When the (101̄0) MgSn₅ surface (space group P6̄2m) (19.7 Å thick layer) is calculated with PBEsol, the density of states within about 0.2 eV of the Fermi level is 0.521 states/eV per atom.

We ran HSE06 on Ti₄GaAlN₂ (space group P6̄m2) and found that its density of states within about 0.2 eV of the Fermi level is 0.327 states/eV per atom.

We ran WC on K3P (space group P6/mmm) and found that its density of states within about 0.2 eV of the Fermi level is 0.659 states/eV per atom and its mean Fermi velocity is 1.233 10⁵ m/s.

When Cd5SSe3Te (space group R3m) is calculated with r2SCAN, the density of states within about 0.2 eV of the Fermi level is 0.114 states/eV per atom.

When MnRu5Si4 (space group P4/mmm) is calculated with PBEsol (remark: not the ground state), the density of states within about 0.2 eV of the Fermi level is 0.366 states/eV per atom, the shear modulus (Hill average) is 116.2 GPa, the Young's modulus (Hill average) is 304.1 GPa, the elastic constant C11 is 492.3 GPa, the elastic constant C12 is 155.6 GPa and the elastic constant C13 is 156.7 GPa.

We ran WC on NbIr₂Ga (space group I4/mmm) and found that its density of states within about 0.2 eV of the Fermi level is 0.364 states/eV per atom and its mean Fermi velocity is 3.849 10⁵ m/s.

We ran PBEsol on YAgSn (space group P63mc) and found that its density of states within about 0.2 eV of the Fermi level is 0.176 states/eV per atom.

We ran SCAN on BaMgPt₂Si (space group I4̄m2) and found that its density of states within about 0.2 eV of the Fermi level is 0.513 states/eV per atom.

We ran HSEsol on MgZnSi (space group P6₃/mmc) and found that its density of states within about 0.2 eV of the Fermi level is 0.101 states/eV per atom.

We ran TM on the (100) surface of TiPt5 (space group Cmmm) (3.9 Å film) and found that its density of states within about 0.2 eV of the Fermi level is 0.677 states/eV per atom.

When P (space group I4/mmm) is calculated with rev-vdW-DF2, the density of states within about 0.2 eV of the Fermi level is 0.607 states/eV per atom.

We ran HSE06 on the (110) Hf₄ZrC₅ surface (space group I4/mmm) (6.9 Å thick layer) and found that its density of states within about 0.2 eV of the Fermi level is 0.089 states/eV per atom.

When BaMnCoP2 (space group I-4m2) is calculated with MS-B86bl, the density of states within about 0.2 eV of the Fermi level is 0.544 states/eV per atom.

When CrPt4Au3 (space group I4/mmm) (on the lattice of CrPt4Cu3) is calculated with BEEF-vdW, the density of states within about 0.2 eV of the Fermi level is 0.594 states/eV per atom, the spin polarisation near the Fermi level is 31.83 % and the largest spin moment on one atom is 2.430 μB.

We ran LDA on YAl₂Ge₂ (space group P3̄m1) and found that its density of states within about 0.2 eV of the Fermi level is 0.324 states/eV per atom.

We ran LDA on NiAlAs (space group F4̄3m) and found that its density of states within about 0.2 eV of the Fermi level is 0.233 states/eV per atom, its mean Fermi velocity is 6.006 10⁵ m/s, its shear modulus (Hill average) is 45.42 GPa, its Young's modulus (Hill average) is 122.8 GPa, its elastic constant C11 is 181.7 GPa and its elastic constant C12 is 116.7 GPa.

When Sc4InGeC2 (space group P-6m2) is calculated with HSE06, the density of states within about 0.2 eV of the Fermi level is 0.193 states/eV per atom.

When TaSb₄ (space group C2/c) is calculated with HSE06, the density of states within about 0.2 eV of the Fermi level is 0.359 states/eV per atom.

When NiAu2 (space group C2/m) (at 16 GPa) is calculated with HSE06 (remark: doubtful: the cell isn't fully relaxed), the density of states within about 0.2 eV of the Fermi level is 0.243 states/eV per atom, the spin polarisation near the Fermi level is -15.74 % and the largest spin moment on one atom is 0.956 μB.

When ScPtIn (space group P-62m) is calculated with LDA, the density of states within about 0.2 eV of the Fermi level is 0.689 states/eV per atom.

When the (010) Sr₅Si₄ surface (space group C2/m) (7.2 Å thick layer) is calculated with HISS, the density of states within about 0.2 eV of the Fermi level is 0.433 states/eV per atom.

When MoWSb₃ (space group Cm) (under an applied pressure of 1 GPa) is calculated with SOGGA11, the density of states within about 0.2 eV of the Fermi level is 0.437 states/eV per atom.

When NiZn₃ (space group I4/mmm) (at the lattice parameters of NiAu₃) is calculated with r2SCAN (remark: doubtful: the average over energy may be far from the value at the Fermi level itself, and can even change the other way), the density of states within about 0.2 eV of the Fermi level is 0.409 states/eV per atom.

We ran optPBE-vdW on HfMoS₃Te (space group P3m1) (-0.8% isotropic strain within the (0001) plane) and found that its density of states within about 0.2 eV of the Fermi level is 0.322 states/eV per atom, its energy relative to the unstrained cell is 1.913 meV/atom and its mean in-plane stress, positive in tension is -1.582 GPa.

We ran AM05 on Y3TiO (space group Pm-3m) (on the lattice of Y3ZrO) and found that its density of states within about 0.2 eV of the Fermi level is 1.337 states/eV per atom, its spin polarisation near the Fermi level is 7.53 % and its largest spin moment on one atom is 0.746 μB.

We ran HSE06 on Pd₂InAl (space group P6₃/mmc) and found that its density of states within about 0.2 eV of the Fermi level is 0.265 states/eV per atom.

We ran PBEsol on the (111) Cu3Au-type Pt₃In surface (6.9 Å thick layer) and found that its density of states within about 0.2 eV of the Fermi level is 0.941 states/eV per atom.

We ran LDA on Ca₃CuIn₃Si₂ (space group P6̄2m) and found that its density of states within about 0.2 eV of the Fermi level is 0.257 states/eV per atom.

When ThSi2-type BaGe₂ is calculated with HSE06, the density of states within about 0.2 eV of the Fermi level is 0.270 states/eV per atom.

When TiPtAl₂ (space group P4/mmm) is calculated with LAK, the density of states within about 0.2 eV of the Fermi level is 0.327 states/eV per atom and the mean Fermi velocity is 4.315 10⁵ m/s.

When KSrZr₂O₆ (space group P4/mmm) is calculated with PBEsol, the density of states within about 0.2 eV of the Fermi level is 0.571 states/eV per atom.

We ran r²SCAN+rVV10 on TiNi₂ (space group Cmcm) (remark: doubtful: the average over energy may be far from the value at the Fermi level itself, and can even change the other way) and found that its density of states within about 0.2 eV of the Fermi level is 0.853 states/eV per atom.